Simulation summary

compound	space group	functional	result
MgZnBr4	P21/c	r2SCAN	volume of the conventional unit cell 686.6 Å³; number of formula units Z 4
TaSe2	C2/m	HSE06+D3(BJ)	volume of the conventional unit cell (Z = 6) 363.2 Å³
MgFeCrO4	P4122	r2SCAN	volume of the conventional unit cell 286.7 Å³; number of atoms in the cell 28
Y2GeCl2	No. 166	SevenNet-0+D3(BJ) (machine-learned potential)	volume of the conventional unit cell (hexagonal axes) 372.1 Å³; number of atoms in the cell 15
Sr2BiBr2	I4/mmm	SevenNet-0 (machine-learned potential)	volume of the conventional unit cell 367.2 Å³; number of atoms in the cell 10
chalcopyrite ZnGeP2	No. 122	PBEsol	volume of the conventional unit cell (Z = 4) 316.6 Å³; volume per atom 19.79 Å³
BiIrO3	No. 63	r2SCAN+rVV10	volume of the conventional unit cell 244.6 Å³; number of formula units Z 4; volume per atom 12.23 Å³
CsIrSe2	P-3m1	optB86b-vdW	volume of the conventional unit cell (4 atoms) 103.1 Å³
Mo2ZrTiO8	No. 21	PBEsol	volume of the conventional unit cell 305.2 Å³; number of formula units Z 2; volume per atom 12.72 Å³
tetragonal PbTiO3	-	r2SCAN+rVV10	volume of the conventional unit cell 63.25 Å³; number of formula units Z 1; volume per atom 12.65 Å³
Ba2HgS5	No. 62	revPBE+D3	volume of the conventional unit cell 857.3 Å³; number of formula units Z 4; volume per atom 26.79 Å³
CuAu-type InGaAs2	-	PBE+D3(BJ)	volume of the conventional unit cell 104.1 Å³; number of formula units Z 1
Au2HgSiS2Se2	No. 5	PBEsol	volume of the conventional unit cell 377.7 Å³; number of atoms in the cell 16
Cs4CaF5	I4/m	r2SCAN	volume of the conventional unit cell 579.2 Å³; number of atoms in the cell 20
In5As3S3	No. 25	r2SCAN	volume of the conventional unit cell 314.9 Å³; number of formula units Z 1
ScOBr	Pmmn	r2SCAN+rVV10	volume of the conventional unit cell (6 atoms) 120.8 Å³